Simulation summary

DFT-r2SCAN predicts that CaCo2AsN in Cmcm has a largest spin magnetic moment in an atom-centered sphere of 1.25 Bohr magnetons and a total energy of the lowest non-AM ordering minus that of the lowest AM ordering of -31 meV per magnetic atom.
DFT-r2SCAN gives Ag5Hg4P8Cl5 in C2/m an incompressibility K of 58.4 GPa.
DFT-r2SCAN predicts that the zirconium niobium vanadium nitride ZrNbVN3 in P-3m1 has a bulk resistivity at room temperature of 52.6 μΩ·cm.
r2SCAN+U gives the lithium manganese palladium oxide Li4MnPdO6 in C2 a mean-field critical temperature of 12 K and a Weiss temperature θW of 12 K.
DFT-HSE06 predicts that a Hf atom occupying a Zr lattice site adjacent to the Zr vacancy in monoclinic ZrO2 (remark: the host may rearrange around Hf_Zr–v_Zr(0); Hf_Zr–v_Zr can rearrange into a lower defect; shallow levels aren't counted) has a maximum stable defect charge q of 0 e.
DFT-r2SCAN gives the calcium iron silver phosphide CaFeAgP in P4/nmm a stiffness matrix element C11 of 129 GPa, a stiffness matrix element C12 of 58.6 GPa, a stiffness matrix element C13 of 34.5 GPa, a stiffness matrix element C33 of 80.0 GPa, a stiffness matrix element C44 of 8.5 GPa and a stiffness matrix element C66 of 69.4 GPa.
DFT-PBEsol predicts that Ag2Al2STe3 in C2 has an electron effective mass m* of 0.13 m0.
HSE06 with spin–orbit coupling gives n-type carriers in BaAg2GeSe2S2 in C2 a maximum PF/τ at 300 K of 5.2 ×10¹⁰ W/(m K² s), a maximum PF/τ at 600 K of 15 ×10¹⁰ W/(m K² s) and a maximum PF/τ at 900 K of 26 ×10¹⁰ W/(m K² s).
r2SCAN+U gives Ag3MnO4 in C2/c an electron effective mass m* of 1.80 m0.
r2SCAN+rVV10 gives Mg2GeTe4 in Pnma a calculated band gap of 0.68 eV.
DFT-r2SCAN predicts that Ba2Ir2S5 in P2/c has a total magnetic moment per atom of 0.00 μB per atom.
DFT-r2SCAN predicts that Cr2Se3 in P-1 has a Cr 3d orbital occupancy per atom of 4.8, a barycentre of the filled part of the Cr 3d band referenced to the Fermi energy of -2.37 eV, a Se 4p orbital occupancy per atom of 4.6 and a barycentre of the filled part of the Se 4p band referenced to the Fermi energy of -3.13 eV.
DFT-r2SCAN gives Mn2CoNiSi2 in P21/c (2 + 2 superlattice) a ΔHf of -0.50 eV/atom.
DFT-r2SCAN gives the magnesium cadmium oxide Mg2CdO3 in P-3m1 a high-frequency dielectric constant ε∞ of 3.78, an ionic permittivity of 9.23, an optical refractive index of 1.94, a n_max − n_min of 0.017, a normal-incidence reflectivity from ε∞ of 0.103 and a high-frequency polarizability α∞ of 7.26 Å³ per formula unit.
DFT-r2SCAN gives the neutral Y vacancy (next to 1 As, 2 P and 3 Se) in Y4AsPSe2 in P2/m (simulation box of 32 atoms) an average displacement of first-nearest-neighbor atoms away from the defect site of 0.032 Å and a maximum displacement of a host atom from its unrelaxed position of 0.060 Å.
DFT-PBEsol predicts that the (10-10) surface of Sc4PdCu2Ga in R-3m (6.6 Å film) has a surface energy of 1.58 J/m^2.
r2SCAN with spin–orbit coupling predicts that n-type carriers in NH4VO2(SO4)·3H2O in P21 (remark: The electrons are so heavy that they may hop rather than move in bands, which the calculation assumes) has a maximum PF/τ at 300 K of 13 ×10¹⁰ W/(m K² s), a maximum PF/τ at 600 K of 16 ×10¹⁰ W/(m K² s) and a maximum PF/τ at 900 K of 14 ×10¹⁰ W/(m K² s).
HSE03 gives MgTaRuIr intermetallic in F-43m a calculated minimum vertical band gap of 0.307 eV.
r2SCAN+U predicts that the silver nickel rhodium fluoride Ag2NiRhF8 in P2/m (calculated at 300 K) has a lattice thermal conductivity of 1.7 W m-1 K-1, an isotopically pure lattice thermal conductivity of 1.7 W m-1 K-1, a lattice contribution to the thermal conductivity with 100 nm grains of 1.6 W m-1 K-1, a lattice thermal diffusivity of 0.66 mm²/s, a heat capacity at constant volume (Cv) of 2.59 MJ/(m³ K) and a heat-capacity-weighted anharmonic linewidth-to-frequency ratio in percent of 7.5.
optB88-vdW predicts that Cs2Li3At5 in C2/m (+2.4% biaxial strain parallel to (100)) has a cell volume per atom of 43.4 A^3/atom.
r2SCAN+rVV10 gives the bismuth telluride Bi4Te in P-3m1 a density of 9.22 g/cm^3, a cohesive energy per atom of 2.57 eV/atom and a N(EF) of 0.06 per eV per atom.
r2SCAN+rVV10 predicts that CsBaVS4 in Pnma has an electron effective mass m* of 3.60 m0.
AMSET (on r2SCAN's bands) gives As2TeS2 in C2 an electron drift mobility in the PV cell of 57.6 cm2/V·s and a μh in the photovoltaic cell of 13.1 cm2/V·s.
DFT-r2SCAN predicts that AlGaSb2(110) contacted by silver has a γ_int of 0.674 J/m^2.
PBEsol+DMFT at 600 K with a fixed double counting predicts that NiPd2 intermetallic in I4/mmm (double counting: fixed, bands: pbesol, kelvin: 600) has a magnetic-ion contribution to the states at the poorer edge of the DMFT gap (0 if there is no gap or a wide band sets it) of 0.00 %.
DFT-r2SCAN predicts that the strontium silver antimonide SrAg4Sb2 in R-3m has a calculated band gap of 0.00 eV.
DFT-r2SCAN predicts that CaMgAu5 intermetallic in I-4m2 has an unscreened plasma frequency of 5.2 eV, a ⟨v_F²⟩^(1/2) of 0.79 ×10⁶ m/s, a density of states at the Fermi level for both spins of 0.32 per eV per atom, a λep of 0.39, a transport electron-phonon coupling constant of 0.39 and a phonon energy at which the cumulative transport electron-phonon coupling reaches half its total of 7.4 meV.
DFT-r2SCAN gives the scandium titanium oxide Sc4Ti3O12 in P1 a dominant Raman mode frequency of 108 cm⁻¹, an area percentage of the strongest Raman peak of 21, a scattering efficiency of the strongest Raman line of 470 ×10⁻⁹ per cm per sr, a total Raman scattering efficiency of 2200 ×10⁻⁹ per cm per sr and a mean ε∞ of 5.36.
PET-OMat-S (machine-learned potential) predicts that the palladium silver telluride Pd5Ag2Te in I4mm has a cell volume per atom of 16.9 A^3/atom.
r2SCAN with hybrid band edges predicts that amorphous Zr0.7Al0.3O1.85 on 4H-SiC (remark: a learned potential made the glass) has a ΔEv (4H-SiC relative to Zr0.7Al0.3O1.85) of 2.21 eV.
r2SCAN+rVV10 predicts that LiMgAuAl2O5 in P21/m has a total magnetic moment per atom of 0.00 μB per atom.
DFT-r2SCAN predicts that the potassium thallium indium fluoride KTl2InF6 in I4/m has an electron effective mass m* of 0.59 m0.